DFT results

With NEVPT2, we obtain for CdMg<sub>2</sub>Se<sub>3</sub> (Cc) an energy of Co²⁺'s ⁴T1(F) band of 0.696 eV and an energy of Co²⁺'s ⁴T1(P) band of 2.27 eV.